First-principles data

BNb2Sn (P6_3/mmc, No. 194) by r2SCAN => unit-cell volume 131.4 Å³, number of atoms in the cell 8
O6Pb2SnTi (Fm-3m, No. 225) by PBE+U => unit-cell volume 532.3 Å³, number of formula units Z 4
CHfNbS (P-6m2, No. 187) by PET-MAD-S 1.6 (machine-learned potential) => unit-cell volume 115.0 Å³, number of atoms in the cell 8
CdCs2Na2P2 (R-3m, No. 166) by r2SCAN => unit-cell volume (hexagonal axes) 760.8 Å³, number of atoms in the cell 21, volume per atom 36.23 Å³